First-principles data

| Crystal | Space group | System | Functional | Remark | Result |
|---|---|---|---|---|---|
| LiPr2OsO6 | P21/c | - | DFT-r2SCAN | - | square root of the a-axis mean-square displacement of Os at 298 K 0.060 Å; b-axis RMS displacement of Os at 298 K 0.062 Å; √⟨u_c²⟩ of Os at 298 K 0.059 Å; square root of the a-axis mean-square displacement of O at 298 K 0.084 Å; b-axis RMS displacement of O at 298 K 0.085 Å; √⟨u_c²⟩ of O at 298 K 0.082 Å |
| Lu(SeO3)F | P21/m | H_i center | DD-RSH-CAM | - | charge-state transition level (+1/0) referenced to the VBM 4.17 eV; charge-state transition level (+1/0) under the CBM 3.31 eV; charge-state transition level (0/-1) referenced to the VBM 4.56 eV; charge-state transition level (0/-1) under the CBM 2.93 eV |
| γ-Mg2GeO4 | - | O_i center | r2SCAN with HSE06 band edges | further charges may be stable | PL band width W(300 K) for electron capture by the +1 state 0.85 eV |
| NaInSi | F-43m | temperature: 300 | Boltzmann equation in PET-MAD, on a structure that the potential relaxed and DFT didn't | - | wave-like tunneling fraction of κL at 300 K from the Boltzmann transport equation with a machine learning potential 1.32 %; relative weight of the four-phonon channel in the scattering of phonons that carry heat, from MLIP-based Boltzmann transport at 300 K 6.5 %; Λ50 at 300 K (phonon BTE, MLIP) 43.6 nm; a-axis lattice thermal conductivity at 300 K (BTE, machine-learned potential) 4.30 W/(m·K); κL along b at 300 K (BTE, MLIP) 4.30 W/(m·K); κL,c(300 K) from MLIP + phonon BTE 4.30 W/(m·K) |
| RhPt3Ga2 | Pmc21 | - | DFT-r2SCAN | - | average volume per atom 14.6 Å3/atom |
| Li2Mg2(SO4)3 | Pbcn | self-trapped hole | DFT-r2SCAN | - | trapping energy 1.05 eV; level position above the VBM 2.71 eV; energy cost of the lattice distortion 1.66 eV |
| LaTiRuO6 | P6322 | - | r2SCAN+U, at 300 K with vibrations | - | finite-temperature volume V at 300 K (r²SCAN+U, vibrations included) 13.37 Å3/atom |
| FeNi2Au | Pmmm | - | DFT-r2SCAN | - | plasma frequency 6.05 eV; √⟨v_F²⟩ 6.22 ×10⁵ m/s; interconnect figure of merit ρλ 10.3 ×10⁻¹⁶ Ω m²; lowest plasma frequency ωp 5.75 eV; largest intraband plasma frequency 6.27 eV; best-axis ρλ 7.91 ×10⁻¹⁶ Ω m² |
| Y5PdIn2 | Pbam | - | DFT-r2SCAN | - | ε2^inter(0.5 eV) 62; ε2^inter(0.75 eV) 47; ε2^inter(1 eV) 37; ε2^inter(1.25 eV) 26; ε2^inter(1.5 eV) 21; ε2^inter(2 eV) 13 |
| W3O7F | Cmmm | - | r2SCAN+U | - | average volume per atom 11.7 Å3/atom |
| FeRu4In5 | P4/mmm | at 7.5 GPa | PBEsol+DMFT | - | calculated VBM–CBM gap 0.00 eV |
| TiNb2Ga4 | I4/mmm | - | DFT-r2SCAN | - | abs. cross section per particle volume (small sphere in water, 400–700 nm) 12 μm²/μm³; abs. cross section per particle volume (small sphere in water, 700–1350 nm) 4.6 μm²/μm³ |